Computed values

| Formula | Symmetry | Method | Volume [Å³ per atom] |
|---|---|---|---|
| BaMn₂As₂O | P4/mmm | SevenNet-l3i5 (machine-learned potential) | 20 |
| LaBiCdO₂F₄ | I4mm | r²SCAN+rVV10 | 15 |